1. Rb2USnSe4 (No. 10): r²SCAN+rVV10 energy above the convex hull 0.0 meV/atom, E_coh 4.05 eV atom⁻¹, crystal density 5.54 g/cc, formation energy with SOC -1.302 eV atom⁻¹